| Formula | Space group | System | experiment | Theory | Remark | Calculated band gap [eV] |
|---|---|---|---|---|---|---|
| NbV3 | P4/nmm | - | - | HISS+SOC | doubtful: it relaxed to a cell whose proportions differ from the given one's by over 8% | 0.0 |
| Fr2RbScI6 | Fm-3m | - | - | hybrid DFT (HSE06) | - | 3.6 |
| HoPaSi2O8 | I-4m2 | - | - | hybrid DFT (HSE06) | 4f levels left out | 4.9 |
| CsCaTbCl6 | P312 | - | - | r²SCAN+rVV10 | 4f levels left out | 6.0 |
| C14H24Ge2 | C2/m | - | - | HSE06+D3 | - | 5.8 |
| LaPtNiSi | R3m | on the lattice of LaPtNiAl | - | hybrid DFT (HSE06) | - | 0.0 |
| C32H30N6O6V2 | P-1 | - | - | hybrid DFT (HSE06) | - | 2.9 |
| FeNi5Ir2 | Pbam | - | - | DFT (r2SCAN) | - | 0.0 |
| VAl | Cmcm | - | - | DFT (PBEsol) | - | 0.0 |
| MgLi2SiTe4 | I-42m | -2% uniaxial strain along [100] | - | DFT-LDA | - | 1.4 |
| AlPbO3 | P-31m | - | - | GW (G0W0 from HSE06) | - | 1.7 |
| sodium tetrafluorobromate | I-4 | - | - | DFT (r2SCAN) | - | 3.9 |
| 1T-tin diselenide | - | - | band gap 1.02 eV | DFT-LDA | - | 0.2 |
| NiAs-type IrSn | P6_3/mmc | (100) slab, 10.0 Å film | - | DFT (r2SCAN) | - | 0.0 |
| CdZn4STe4 | Imm2 | - | - | HSE12 | - | 2.2 |
| ZrNiIrAl | F-43m | - | - | hybrid DFT (HSE06) | - | 1.1 |
| Fe6Co | C2/m | - | - | DFT (r2SCAN) | - | 0.0 |
| Na3Y(PO4)2 | C2/m | - | - | hybrid DFT (HSE06) | - | 6.7 |
| CsRhS2 | R-3m | - | - | PBEsol+DMFT | - | 1.4 |
| LaTaRu | P4/nmm | - | - | DFT (r2SCAN) | - | 0.0 |
| CoNiAl2 | Pmma | - | - | MN15-L | - | 0.0 |
| CeCu2O4 | I4_1/a | - | - | r²SCAN+U | - | 1.2 |
| InAlTe3 | Cc | - | - | hybrid DFT (HSE06) | - | 1.6 |
| CeIr2Ge2 | P4/nmm | - | - | DFT (r2SCAN) | - | 0.0 |
| Cs4SeCl2 | Cmmm | - | - | r²SCAN+rVV10 | - | 1.6 |
| Li2USe3 | C2/m | - | - | hybrid DFT (HSE06) | - | 2.0 |
| LaCoSi2 | Cmcm | - | - | hybrid DFT (HSE06) | - | 0.0 |
| GaAlB2P4 | Cm | - | - | rev-vdW-DF2 | - | 0.7 |
| Zr4Cu | I4/mmm | on the lattice of Zr4Ag | - | DFT (r2SCAN) | - | 0.0 |
| potassium perrhenate | I4_1/amd | - | - | hybrid DFT (HSE06) | - | 5.8 |
| Ba7MgIr8F48 | P1 | - | - | DFT (r2SCAN) | - | 0.3 |
| Hg2CdF8 | P-1 | - | - | r²SCAN+rVV10 | - | 0.6 |